DFT results

Q: What does PET-OMat-S (machine-learned potential) give for HgZn<sub>3</sub>SSe<sub>3</sub> (Cm)?
A: The unit cell volume is 389.1 Å³ and the number of formula units Z is 2.

Task: estimate the DFT-r2SCAN result for WMoPt2 (P4/mmm).
Answer: unit cell volume (4 atoms) 60.94 Å³

Task: estimate the DFT-r2SCAN result for MgGeAs2 (I-42d).
Answer: unit cell volume 394.2 Å³, number of atoms in the cell 16 and volume per atom 24.64 Å³

Task: estimate the DFT-r2SCAN result for NaRe<sub>3</sub>O<sub>2</sub>N<sub>4</sub> (C2/c).
Answer: unit cell volume 508.8 Å³, number of atoms in the cell 40 and volume per atom 12.72 Å³

Q: What does rev-vdW-DF2 give for Pt<sub>2</sub>PI (P-4m2)?
A: The unit cell volume (Z = 1) is 90.00 Å³.

Q: What does MACE-MPA-0 (machine-learned potential) give for Fe<sub>2</sub>PtPd (Pmmm)?
A: The unit cell volume (4 atoms) is 56.29 Å³.

Task: estimate the HSE06+D3 result for KLiAu<sub>2</sub>O<sub>4</sub> (Pmmm).
Answer: unit cell volume 116.0 Å³, number of formula units Z 1 and volume per atom 14.50 Å³

Q: What does DFT-PBEsol give for TiFeCoGa (F-43m)?
A: The unit cell volume is 188.1 Å³, the number of formula units Z is 4 and the volume per atom is 11.76 Å³.

Task: estimate the r2SCAN+rVV10 result for C13H6S12 (P-1).
Answer: unit cell volume 926.9 Å³ and number of atoms in the cell 62

Task: estimate the DFT-PBE result for Hf<sub>4</sub>W<sub>3</sub> (Imm2).
Answer: unit cell volume (Z = 2) 271.7 Å³

Q: What does DFT-r2SCAN give for Nb2Ru5AlSi2 (P4/mbm)?
A: The unit cell volume (Z = 2) is 285.6 Å³.

Task: estimate the r2SCAN+rVV10 result for GaHfSbO<sub>6</sub> (P2<sub>1</sub>2<sub>1</sub>2).
Answer: unit cell volume (Z = 4) 396.4 Å³